Th3N4 (R-3m) by PET-OMat-S (machine-learned potential) => unit cell volume (hexagonal axes, Z = 3) 358.4 Å³